Crystal	Symmetry	Method	Result	expt.
Cs3LaY2Se6	C2/m	r2SCAN + spin-orbit coupling	r2SCAN gap with the coupling 2.18 eV	-
La8MgZn2	C2/m	DFT (r2SCAN)	states at the Fermi level 0.97 per eV per atom	-
ordered In0.75Al0.25N	Cm	DFT (r2SCAN)	energy above hull 69 meV/atom; cohesive energy 4.16 eV/atom; density 6.26 g/cm³	-
Mo2C	P-3m1	OFR2	formation energy -0.12 eV per atom	Mo2C (hexagonal, P63/mmc): formation enthalpy -11 kcal/mol
Sr2Pd5Zn4	Fmmm	DFT (r2SCAN)	mean Bader basin volume (Sr) 19.4 Å³; mean Bader basin volume (Pd) 22.4 Å³; mean Bader basin volume (Zn) 15.8 Å³	-
ordered Ta1.5Nb0.5S3	P6322	DFT (r2SCAN)	gap slope with pressure -1.1 meV/GPa; computed gap slope with log volume 0.12 eV; computed least direct gap slope with log volume -2.82 eV; log moment slope with log volume 0.69; hydrostatic bulk modulus 109 GPa	-
NbV3O10	P4	r2SCAN+U	formation energy -2.47 eV per atom	-
Sr2BiF8	Immm	DFT (r2SCAN)	interband ε2 (3 eV) 0.40; interband ε2 (5 eV) 2.3	-